Compound & Space group & Method & Result \\
\hline
SrCaSe4 & P4/nbm & HSE06 & unit-cell volume 313.6 Å³; number of formula units Z 2 \\
orthorhombic Ti-Nb-Mo compound TiNb$_{2}$Mo & Immm, No. 71 & MACE-MPA-0 (machine-learned potential) & unit-cell volume (8 atoms) 137.8 Å³ \\
trigonal RbCuAlF$_{6}$ (rubidium copper aluminum fluoride) & P312, No. 149 & SevenNet-l3i5 (machine-learned potential) & unit-cell volume 146.1 Å³; number of formula units Z 1; volume per atom 16.24 Å³ \\
orthorhombic LaRuGeSi & Cmcm, No. 63 & r2SCAN & unit-cell volume 317.1 Å³; number of formula units Z 4; volume per atom 19.82 Å³ \\